1. tetragonal ErAgS2 (#109): HSE06+D3 (remark: 4f levels left out) calculated band gap 1.91 eV
2. Ca2RuO4 (Pbca), (010) surface, ending in O over Ca: r²SCAN tensile surface stress averaged over directions -0.3 N/m
3. rhombohedral Co3Ag3Cu (#160), (11-20) surface, 4.0 Å film: r²SCAN (remark: doubtful) spin polarisation near the Fermi level -43.99 %
4. monoclinic Gd2C2BrCl (#8): r²SCAN+rVV10 energy of formation -1.38 eV per atom
5. Co3Pt3Ni2 (Fmmm): HSE calculated band gap 0.00 eV
6. HfPt3 on top of AlGaAs2(001): r²SCAN interface energy 0.91 J/m²
7. orthorhombic Y2Au6Cd (#69), (001) surface: r²SCAN surface energy 0.81 J/m²
8. Gd4Ni6Al23 (C2/m): r²SCAN volume 16.3 Å³ per atom
9. tetragonal Mn2IrSi (#119): r²SCAN nearest neighbours (Mn–Ir) 2.62 Å, nearest neighbours (Mn–Mn) 2.62 Å, nearest neighbours (Mn–Si) 2.62 Å
10. tetragonal La2MnAlO6 (#123): r²SCAN mean spins with what they induce (Mn) 3.98 μB
11. BaSr3Ca12 (P4/mmm): r²SCAN nearest neighbours (Ca–Ca) 4.02 Å, nearest neighbours (Sr–Ca) 4.02 Å, nearest neighbours (Ba–Ca) 4.05 Å
12. BeCN2 (I-42d), Cu on Be's site, in equilibrium with the phases into which the crystal would decompose: r²SCAN with HSE06 band edges formation energy with Fermi level in mid gap 1.36 eV
13. Li2IrTeSe5 (P-1): r²SCAN energy of formation -0.57 eV per atom
14. monoclinic KSr2NpBr8 (#10): r²SCAN+rVV10 calculated least direct gap 1.91 eV, calculated band gap with spin-orbit coupling 1.75 eV
15. tetragonal Ti4N5 (#87), (130) surface: GGA-PBEsol surface energy 1.32 J/m²
16. cubic LuHO (#216), (110) surface: r²SCAN surface energy 1.22 J/m²
17. orthorhombic MnPd6Zn5 (#65): r²SCAN calculated band gap 0.00 eV
18. tetragonal Y2Pt3GeSi4 (#115): r²SCAN colour CIELAB (L*) 77, colour CIELAB (a*) 1, colour CIELAB (b*) 1, colour CIELAB (C*) 1
19. tetragonal Zr6WPt (#139), on the lattice of Nb6WPt: HSE lowest optical phonon at the zone centre (negative if imaginary) -68.25 cm⁻¹
20. orthorhombic BaYCuTe2Se (#63), H interstitial, in the growth that favours it most: r²SCAN+rVV10 with HSE06 band edges formation energy with Fermi level at valence band top (charge +1) 1.32 eV, formation energy with Fermi level at valence band top (charge 0) 1.92 eV, formation energy with Fermi level at valence band top (charge -1) 2.75 eV
21. trigonal CsRbCdFeH6 (#156): PET-OMat-S (machine-learned potential) volume 17.2 Å³ per atom
22. VPt (P4/mmm), -1% biaxial strain in the (001) plane: HSE lowest optical phonon at the zone centre (negative if imaginary) 176.8 cm⁻¹
23. monoclinic K2MgSn2S6 (#12), at 300 K: r²SCAN+rVV10 lattice thermal conductivity (a) 2.9 W/(m K), lattice thermal conductivity (b) 2.5 W/(m K), lattice thermal conductivity (c) 1.4 W/(m K)
24. Ca4SiN4 (P21/c), Al on Si's site: r²SCAN with HSE06 band edges (remark: further charges may be stable) unpaired electrons (charge +2) 1, unpaired electrons (charge 0) 1, unpaired electrons (charge -1) 0.00
25. Ag5Ge (C2/m): r²SCAN energy of formation 0.09 eV per atom
26. rhombohedral Cs3MnZr7Cl20 (#167): r²SCAN+rVV10 quadrupole coupling size (Mn) 1.60 MHz, highest NQR line (Mn) 0.481 MHz
27. rhombohedral Hf2Fe3Co (#166): r²SCAN net moment 1.19 μB per atom
28. orthorhombic Mg2ZnCdSn2O8 (#44): PBE0 elastic Debye temperature 476.8 K
29. Rb2MgPaSe4 (P2/m): r²SCAN+rVV10 volume 29.7 Å³ per atom
30. CaMn(SeO4)2 (I-4m2): r²SCAN+U and HSE06 highest polar longitudinal frequency 964 cm-1
31. KInO2 (R-3m), temperature: 600, bands: hse06, doping: 21: Boltzmann transport with scattering in proportion to the density of states (r²SCAN's bands fitted to HSE06's, with spin-orbit coupling) Seebeck coefficient with 10²¹ holes per cm³ at 600 K, with scattering in proportion to the density of states 239 μV/K
32. NdSe(100) (Fm-3m) with a Pa(101) (I4/mmm) overlayer: r²SCAN+rVV10 work of separation 1.72 J/m², shortest distance across 2.95 Å, contact potential 1.05 eV